| Compound | Symmetry | Functional | Unit cell volume [Å³] | Number of formula units Z |
|---|---|---|---|---|
| ZrPt2Cu | P4/mmm | r²SCAN | 62.96 | 1 |